Calculated properties

formula, space group, method, remark, result
TiCo₂Al₅, I4/mmm, MACE-MPA-0 (machine-learned potential), -, conventional cell volume (Z = 2) 220.3 Å³
TiNbRu₂Al₄, P4̄m2, PET-OMAD-S (machine-learned potential), doubtful: it relaxed to a cell whose proportions differ from the given one's by over 8%, conventional cell volume 117.1 Å³; number of atoms in the cell 8
Hf2SnN MAX phase, P63/mmc, LDA, -, conventional cell volume (Z = 2) 127.3 Å³; volume per atom 15.91 Å³
Pt₂AuPb₄, R3̄m, r2SCAN, -, "conventional cell volume (hexagonal axes, 21 atoms) 517.6 Å³; volume per atom 24.65 Å³"